BaPb5 (P6/mmm) / MACE-MPA-0 (machine-learned potential) / unit cell volume: 203.3 Å³ / number of formula units Z: 1 / volume per atom: 33.88 Å³
Mg<sub>3</sub>P<sub>2</sub> (magnesium phosphide) (P-3m1, no. 164) / r2SCAN+rVV10 / cell volume (5 atoms): 96.60 Å³
Zr<sub>8</sub>N<sub>9</sub> (P-31m, no. 162) / r2SCAN / cell volume V (Z = 1): 213.9 Å³
tetragonal intermetallic Ba2AlBi5 (I4mm, #107) / PET-OMat-S (machine-learned potential) / unit cell volume: 555.4 Å³ / number of atoms in the cell: 16